Formula, Space group, Theory, Result
La2HCl3, C2/m, HSE06, computed direct band gap 0.59 eV
CoPO4, Pna21, HSE06, computed direct band gap 3.18 eV
Tl-1212 TlSr2YCu2O7, -, HSE06, computed direct band gap 3.00 eV; computed band gap including spin-orbit coupling 2.15 eV
Na2MnHf2Te6, C2/m, HSE06, computed direct band gap 1.12 eV; computed band gap including spin-orbit coupling 0.71 eV